{"compound": "Mg2Mn3O8", "space_group": "Pmn2_1, #31", "method": "r2SCAN+U", "magnetic moment per formula unit [μB]": 9.00}